Calculated properties

According to DFT-r2SCAN, hcp La [P63/mmc] (at 2 GPa) has a ρλ figure of merit for c-axis transport of 7.446 10⁻¹⁶ Ω m².

At the DFT-r2SCAN level, hexagonal PtCu [P-6m2] (in the AlCu lattice) shows a ρλ figure of merit for c-axis transport of 18.66 10⁻¹⁶ Ω m².

According to DFT-PBEsol, SrIr2 [Fd-3m] (+3% biaxial strain in the (001) plane, other dimensions held) has a ρλ figure of merit for c-axis transport of 11.51 10⁻¹⁶ Ω m², a strain energy per atom of 35.12 meV atom⁻¹ and an average in-plane stress (σxx + σyy)/2 (tensile > 0) of 9.341 GPa.

At the DFT-PBEsol level, δ-Al3Ni2 [P-3m1] (+3% uniaxial strain along [0001], other dimensions held) shows a ρλ figure of merit for c-axis transport of 19.91 10⁻¹⁶ Ω m² and a stress along the uniaxial loading direction (positive for tension) of 8.320 GPa.

At the DFT-PBE level, tetragonal CuIr [P4/mmm] (m/n superlattice, m = 3, n = 3) shows a ρλ figure of merit for c-axis transport of 11.02 10⁻¹⁶ Ω m².

According to DFT-r2SCAN, hexagonal ZnCu [P63/mmc] has a ρλ figure of merit for c-axis transport of 7.681 10⁻¹⁶ Ω m².

According to DFT-PBEsol, rhombohedral Y2C [R-3m] (uniaxial [0001] strain of -3%) (remark: doubtful) has a ρλ figure of merit for c-axis transport of 31.15 10⁻¹⁶ Ω m².

At the DFT-PBEsol level, B11 TiAg shows a ρλ figure of merit for c-axis transport of 19.19 10⁻¹⁶ Ω m².

According to DFT-PBEsol, RuO2 [P42/mnm] has a ρλ figure of merit for c-axis transport of 11.18 10⁻¹⁶ Ω m².

At the DFT-PBEsol level, tetragonal Ti2Ag [I4/mmm] (in the Zr2Ag lattice) shows a ρλ figure of merit for c-axis transport of 14.91 10⁻¹⁶ Ω m².

According to DFT-PBEsol, antiperovskite MgCNi3 (under biaxial strain of +2% in the (001) plane, other dimensions fixed) has a ρλ figure of merit for c-axis transport of 11.93 10⁻¹⁶ Ω m², a strain energy per atom of 11.69 meV atom⁻¹ and an average in-plane stress (σxx + σyy)/2 (tensile > 0) of 8.281 GPa.

According to DFT-r2SCAN, rhombohedral Ru5Pt [R32] has a ρλ figure of merit for c-axis transport of 5.706 10⁻¹⁶ Ω m².

At the DFT-PBEsol level, tetragonal CaRu2P2 [I4/mmm] shows a ρλ figure of merit for c-axis transport of 13.44 10⁻¹⁶ Ω m².

At the DFT-r2SCAN level, tetragonal TiNbC2 [P4/mmm] (m/n superlattice, m = 1, n = 1) shows a ρλ figure of merit for c-axis transport of 9.624 10⁻¹⁶ Ω m².

At the PBEsol+D3(BJ) level, hexagonal close-packed Zn (under biaxial strain of +2.4% in the (0001) plane, other dimensions fixed) shows a ρλ figure of merit for c-axis transport of 6.377 10⁻¹⁶ Ω m², a strain energy per atom of 10.85 meV atom⁻¹ and an average in-plane stress (σxx + σyy)/2 (tensile > 0) of 5.458 GPa.

At the DFT-PBEsol level, C15 ZrZn2 (uniaxial [001] strain of -3%) shows a ρλ figure of merit for c-axis transport of 9.883 10⁻¹⁶ Ω m², a strain energy per atom of 7.127 meV atom⁻¹ and a stress along the uniaxial loading direction (positive for tension) of -4.844 GPa.

At the DFT-PBEsol level, trigonal Pt2In3 [P-3m1] shows a ρλ figure of merit for c-axis transport of 27.41 10⁻¹⁶ Ω m².

At the DFT-r2SCAN level, IrO2 [P42/mnm] shows a ρλ figure of merit for c-axis transport of 16.06 10⁻¹⁶ Ω m².

According to DFT-r2SCAN, rhombohedral In2NSb [R3m] (in the In2NAs lattice) has a ρλ figure of merit for c-axis transport of 56.56 10⁻¹⁶ Ω m².

At the DFT-PBEsol level, tetragonal YNi2B2C [I4/mmm] shows a ρλ figure of merit for c-axis transport of 12.07 10⁻¹⁶ Ω m².

According to DFT-PBEsol, NbZrN2 [P-6m2] has a ρλ figure of merit for c-axis transport of 8.097 10⁻¹⁶ Ω m².

According to DFT-PBEsol, tetragonal CuAl2 [P4/mmm] has a ρλ figure of merit for c-axis transport of 7.871 10⁻¹⁶ Ω m².

According to DFT-PBEsol, hexagonal TiB2 has a ρλ figure of merit for c-axis transport of 26.79 10⁻¹⁶ Ω m².

At the DFT-r2SCAN level, LaNi2P2 [I4/mmm] shows a ρλ figure of merit for c-axis transport of 13.10 10⁻¹⁶ Ω m².